Calculated properties

Compound	Symmetry	Functional	Result
MgCoNi14	Amm2	DFT-r2SCAN	mean Bader basin volume (Mg) 4.5 Å³; mean Bader basin volume (Co) 11.7 Å³; mean Bader basin volume (Ni) 11.2 Å³
VNiGe	P2₁/m	DFT-r2SCAN	mean Bader basin volume (V) 10.8 Å³; mean Bader basin volume (Ni) 12.5 Å³; mean Bader basin volume (Ge) 16.1 Å³
Ca₂GdO₃	P3̄m1	DFT-r2SCAN	mean Bader basin volume (Ca) 11.7 Å³; mean Bader basin volume (Gd) 16.6 Å³; mean Bader basin volume (O) 14.7 Å³
CaCu₅Al₂	Immm	DFT-r2SCAN	mean Bader basin volume (Ca) 13.6 Å³; mean Bader basin volume (Cu) 17.9 Å³; mean Bader basin volume (Al) 10.9 Å³